Calculated properties

Calculations on the point defect Al_Zn in Mg3ZnO4 (space group Cm) with r2SCAN with HSE06 band edges (remark: further charges may be stable) yield a transition level above valence band (+1/0) of 4.21 eV and a transition level below conduction band (+1/0) of 0.11 eV.
Calculations on AlCrSbO6 (space group P-421m) with DFT-r2SCAN yield a volume of 9.9 Å³ per atom.